Computed values

MS2 run on tetragonal Ta4GaSi [I422, no. 97], same cell size and shape as Zr4GaSi finished: electronic density of states near the Fermi level (within about 0.2 eV) = 0.652 states/eV per atom
HISS run on Ta3CrAl2C2 [P3m1], +1% biaxial strain in the (0001) plane finished: electronic density of states near the Fermi level (within about 0.2 eV) = 0.271 states/eV per atom, strain energy per atom = 2.832 meV/atom, mean in-plane stress σ_∥ (positive = tensile) = 2.881 GPa